DFT results

hexagonal close-packed thulium / rVV10 / unit cell volume 60.66 Å³ / number of atoms in the cell 2
Sr₁₆LaY₇Ta₈O₄₈ in I4/m, #87 / r2SCAN / unit cell volume (160 atoms) 2282 Å³
Ti2RuMoC4 in P2/m / PBEsol / unit cell volume 78.72 Å³ / number of formula units Z 1
NaAgRe₂O₈ in C2/m, #12 / r2SCAN+rVV10 / unit cell volume (24 atoms) 356.2 Å³